DFT results

Q: What does r2SCAN give for Ca2CoGe4Ir3 (space group P-4m2, tetragonal)?
A: The energy above the convex hull is 68 meV atom⁻¹, the atomisation energy per atom is 5.16 eV atom⁻¹, the density of states at the Fermi energy is 0.43 per eV per atom, the bare Sommerfeld coefficient is 10.1 mJ/(mol K²), the ρ_calc is 9.50 g cm⁻³ and the formation energy with SOC is -0.574 eV atom⁻¹.

Task: estimate the PET-OMAD-S (machine-learned potential) result for ordered GaP0.8As0.2 (space group I-4m2, tetragonal).
Answer: min. optical phonon freq. at Γ (imag. as negative) 65.88 cm-1, orientation-averaged linear thermal expansion coefficient αL(300 K) 4.420 10⁻⁶/K, mode-averaged Grüneisen parameter at T = 300 K 0.557, isobaric heat capacity at 300 K 44.58 J/(mol K) and entropy at 298.15 K 58.22 J/(mol K)

Task: estimate the r²SCAN+U result for FeMoO7V (space group P-1, triclinic).
Answer: constant-volume heat capacity at 50 K 36 J/(mol K), constant-volume heat capacity at 100 K 85 J/(mol K), constant-volume heat capacity at 200 K 149 J/(mol K), constant-volume heat capacity at 298 K 183 J/(mol K), constant-volume heat capacity at 600 K 225 J/(mol K) and constant-volume heat capacity at 1000 K 240 J/(mol K)

Q: What does r2SCAN give for UMo6S8 (space group R-3)?
A: The energy above the convex hull is 0.0 meV atom⁻¹, the atomisation energy per atom is 5.21 eV atom⁻¹, the density of states at the Fermi energy is 0.42 per eV per atom, the bare Sommerfeld coefficient is 14.7 mJ/(mol K²), the ρ_calc is 6.47 g cm⁻³ and the formation energy with SOC is -1.006 eV atom⁻¹.

Q: What does r2SCAN give for GaO6Sc3 (space group R-3, rhombohedral)?
A: The constant-volume heat capacity at 50 K is 12 J/(mol K), the constant-volume heat capacity at 100 K is 57 J/(mol K), the constant-volume heat capacity at 200 K is 143 J/(mol K), the constant-volume heat capacity at 298 K is 188 J/(mol K), the constant-volume heat capacity at 600 K is 231 J/(mol K) and the constant-volume heat capacity at 1000 K is 242 J/(mol K).

Q: What does r²SCAN+rVV10 give for MnPSe4 (space group C2/m, monoclinic)?
A: The constant-volume heat capacity at 50 K is 38.4 J/(mol K), the constant-volume heat capacity at 100 K is 90.0 J/(mol K), the constant-volume heat capacity at 200 K is 128.4 J/(mol K), the constant-volume heat capacity at 298 K is 139.2 J/(mol K), the constant-volume heat capacity at 600 K is 147.0 J/(mol K) and the constant-volume heat capacity at 1000 K is 148.8 J/(mol K).

Q: What does PBEsol+DMFT give for Sc2RuIrZn2 (space group Pm)?
A: The γ is 7.980 mJ/(mol K²).

Task: estimate the PBEsol+DMFT result for L10 NiPt (space group P4/mmm) (+2.4% biaxial strain in the (100) plane).
Answer: γ 16.002 mJ/(mol K²)
Experiment gives unstrained Pt0.5Ni0.5 (alloy, disordered fcc, Fm-3m) a Sommerfeld coefficient of 12.81 mJ/(mol K²) (polycrystal, disordered, low-temperature specific heat).

Q: What does r2SCAN give for Ti3Ge (space group Pmmn)?
A: The energy above the convex hull is 66 meV atom⁻¹, the atomisation energy per atom is 4.92 eV atom⁻¹, the density of states at the Fermi energy is 0.62 per eV per atom, the bare Sommerfeld coefficient is 5.80 mJ/(mol K²) and the ρ_calc is 5.61 g cm⁻³.

Task: estimate the r2SCAN result for Ag5Zn3 (space group P4/mmm, tetragonal).
Answer: energy above the convex hull 14 meV atom⁻¹, atomisation energy per atom 2.37 eV atom⁻¹, density of states at the Fermi energy 0.27 per eV per atom, bare Sommerfeld coefficient 5.04 mJ/(mol K²) and ρ_calc 9.55 g cm⁻³

Task: estimate the PBEsol+DMFT result for a (111) film of Ir3Rh (about 9 Å thick, with Zr for the outermost Rh).
Answer: γ 6.844 mJ/(mol K²)

Task: estimate the PBEsol+DMFT result for Al2Cd4Fe (space group C2/m, monoclinic).
Answer: γ 20.517 mJ/(mol K²)

Task: estimate the r2SCAN result for InLa2Ru (space group Cmcm, orthorhombic).
Answer: energy above the convex hull 74 meV atom⁻¹, atomisation energy per atom 4.57 eV atom⁻¹, density of states at the Fermi energy 0.96 per eV per atom, bare Sommerfeld coefficient 9.08 mJ/(mol K²) and ρ_calc 7.10 g cm⁻³

Q: What does PBEsol+DMFT give for Ag5Pd3Al (space group Imm2)?
A: The γ is 5.895 mJ/(mol K²).

Q: What does r2SCAN give for Ag2BaGeIn (space group Imm2, orthorhombic)?
A: The energy above the convex hull is 24 meV atom⁻¹, the atomisation energy per atom is 3.19 eV atom⁻¹, the density of states at the Fermi energy is 0.42 per eV per atom, the bare Sommerfeld coefficient is 4.95 mJ/(mol K²) and the ρ_calc is 7.21 g cm⁻³.

Task: estimate the r2SCAN result for Ge2NiSrZn (space group I-4m2, tetragonal).
Answer: energy above the convex hull 36 meV atom⁻¹, atomisation energy per atom 3.58 eV atom⁻¹, density of states at the Fermi energy 0.39 per eV per atom, bare Sommerfeld coefficient 4.65 mJ/(mol K²) and ρ_calc 6.39 g cm⁻³

Q: What does r2SCAN give for CuPd2Sc (space group Fm-3m, cubic)?
A: The energy above the convex hull is 78 meV atom⁻¹, the atomisation energy per atom is 4.67 eV atom⁻¹, the density of states at the Fermi energy is 0.59 per eV per atom, the bare Sommerfeld coefficient is 5.60 mJ/(mol K²) and the ρ_calc is 8.75 g cm⁻³.

Task: estimate the r2SCAN result for HfIr (space group P2_1/m, monoclinic).
Answer: energy above the convex hull 50 meV atom⁻¹, atomisation energy per atom 7.75 eV atom⁻¹, density of states at the Fermi energy 0.42 per eV per atom, bare Sommerfeld coefficient 1.98 mJ/(mol K²), ρ_calc 17.45 g cm⁻³ and formation energy with SOC -1.001 eV atom⁻¹
As measured, HfIr (phase not stated) has a formation enthalpy of -196.1 kJ/mol (crystal structure not reported).

Q: What does r2SCAN give for Mn2PrSi2 (space group I4/mmm, tetragonal)?
A: The constant-volume heat capacity at 50 K is 25.5 J/(mol K), the constant-volume heat capacity at 100 K is 66.0 J/(mol K), the constant-volume heat capacity at 200 K is 102.0 J/(mol K), the constant-volume heat capacity at 298 K is 113.5 J/(mol K), the constant-volume heat capacity at 600 K is 121.5 J/(mol K) and the constant-volume heat capacity at 1000 K is 123.5 J/(mol K).

Q: What does r2SCAN give for Ho2Mn12P7 (space group P-6, hexagonal)?
A: The energy above the convex hull is 0.0 meV atom⁻¹, the density of states at the Fermi energy is 0.54 per eV per atom, the bare Sommerfeld coefficient is 26.7 mJ/(mol K²), the ρ_calc is 6.81 g cm⁻³ and the μ_net without 4f moments is 0.00 μB per formula unit.

Q: What does PBEsol+DMFT give for AlCr12GaGe2 (space group Fm-3, cubic)?
A: The γ is 42.02 mJ/(mol K²).

Task: estimate the PBEsol+DMFT result for HfPTi (space group P4/nmm, tetragonal).
Answer: γ 3.942 mJ/(mol K²)

Q: What does r2SCAN give for BiPd3Se (space group Imma, orthorhombic)?
A: The energy above the convex hull is 106 meV atom⁻¹, the atomisation energy per atom is 3.63 eV atom⁻¹, the density of states at the Fermi energy is 0.51 per eV per atom, the bare Sommerfeld coefficient is 6.00 mJ/(mol K²), the ρ_calc is 10.29 g cm⁻³ and the formation energy with SOC is -0.185 eV atom⁻¹.

Q: What does r2SCAN give for layered perovskite lanthanum dititanate (La2Ti2O7) (space group P2_1, monoclinic)?
A: The entropy of lattice vibrations at 50 K is 16 J/(mol K), the entropy of lattice vibrations at 100 K is 58 J/(mol K), the entropy of lattice vibrations at 200 K is 148 J/(mol K), the entropy of lattice vibrations at 298 K is 227 J/(mol K), the entropy of lattice vibrations at 600 K is 393 J/(mol K) and the entropy of lattice vibrations at 1000 K is 527 J/(mol K).